Simulation summary

CeCo4B4 (P42/nmc) was studied in r2SCAN, where its average Bader charge of Ce equals 1.57 e, its average Bader charge of Co equals 0.06 e and its average Bader charge of B equals -0.45 e.

Li2SrSnS4 (I-42m) (at 600 K) was studied in r2SCAN, where its frequency ω at which the normalized cumulative κL reaches 50% equals 57 cm-1 and its frequency ω at which the normalized cumulative κL reaches 90% equals 162 cm-1.

MgPt(BO3)2 (R-3) was studied in r2SCAN, where its E_above_hull equals 1 meV atom⁻¹, its crystal binding energy relative to isolated atoms equals 5.81 eV atom⁻¹, its ρ equals 6.07 g/cc and its ΔEf with SOC equals -2.136 eV atom⁻¹.

BiGa2CrO6 (C2/c) was studied in r2SCAN+U, where its formation energy from the elements equals -1.95 eV atom⁻¹.